We ran r²SCAN on TaNb$_{12}$Al$_3$ [Pmmm] and found that its absorption cross section per unit volume of a small sphere in water from 400 to 700 nm is 12 μm²/μm³ and its absorption cross section per unit volume of a small sphere in water from 700 to 1350 nm is 3.5 μm²/μm³. When Mg$_5$Ge$_2$Bi$_2$ [Cmce] is calculated with r²SCAN, the absorption cross section per unit volume of a small sphere in water from 400 to 700 nm is 9.8 μm²/μm³ and the absorption cross section per unit volume of a small sphere in water from 700 to 1350 nm is 3.9 μm²/μm³. We ran r²SCAN on Mg$_3$ZnGa$_3$ [C2/m] and found that its absorption cross section per unit volume of a small sphere in water from 400 to 700 nm is 7.7 μm²/μm³ and its absorption cross section per unit volume of a small sphere in water from 700 to 1350 nm is 4.2 μm²/μm³. We ran r²SCAN on Co$_2$IrGa$_3$ [P4/mmm] and found that its absorption cross section per unit volume of a small sphere in water from 400 to 700 nm is 17 μm²/μm³ and its absorption cross section per unit volume of a small sphere in water from 700 to 1350 nm is 6.6 μm²/μm³.